r2SCAN with HSE06 band edges run on SrGa2Si2O8 in P21/c (remark: only lower bounds) finished: p-type doping limit above the VBM = 2.27 eV
r²SCAN run on Al8Cu4Dy(111) in I4/mmm finished: surface energy per unit area = 1.30 J/m2
GW (G0W0@r2SCAN) run on AgGaSe2 in P-4m2, +2.4% uniaxial strain along [110] finished: theoretical smallest direct gap = 0.776 eV; vs observed: unstrained AgGaSe2 (chalcopyrite, I-42d): band gap = 1.8 eV (298 K, direct)
r²SCAN run on LaSc2N3 in P-3 finished: total magnetic moment per atom = 0.00 μB per atom
r2SCAN+rVV10 with HSE06 band edges run on 1L-WTe2/1L-MoTe2 (remark: this method failed a lab check: barrier for holes) finished: valence-band edge of MoTe2 above that of WTe2 = -0.318 eV
HSE06 run on tristrontium aluminate in I4/mmm, under biaxial strain of +1.2% in the (100) plane finished: theoretical smallest direct gap = 3.779 eV; vs observed: unstrained Sr3Al2O6 (Pa-3): band gap = 6.3 eV
r²SCAN run on AgCd2GaO4 in I-42m finished: bulk/shear modulus ratio = 6.06, longitudinal sound velocity = 4.41 km s⁻¹, vt = 1.62 km s⁻¹, mean sound velocity vm = 1.84 km s⁻¹, Debye temp. = 223 K, minimum lattice contribution to the thermal conductivity = 0.71 W/m-K
r2SCAN+rVV10 run on Al(100) (Fm-3m)/Bi4Ge3O12(100) (I-43d) (remark: this method failed a lab check: work of separation) finished: ideal work of separation = 1.85 J/m2
r2SCAN+rVV10 run on AgCuCdSiTe4 in I-4, (110) surface (remark: perhaps lowered by a distortion) finished: surface energy per unit area = 0.54 J/m2
r2SCAN+rVV10 run on PdSb2Sr2(010) in C2/m, outermost layer PdSb2Sr2, subsurface PdSb2Sr2 finished: direction-averaged surface stress (tensile positive) = 0.1 N/m
r²SCAN run on Mg6Pt(221) in Cmcm finished: surface energy per unit area = 0.91 J/m2
r²SCAN run on Na2Ca3Ta2O9 in R32 finished: max. thickness-shear k² = 2.0 %, maximum e31,f of a clamped film = 0.46 C m⁻², maximum piezoelectric energy-harvesting figure of merit (FOM) = 2.0 GPa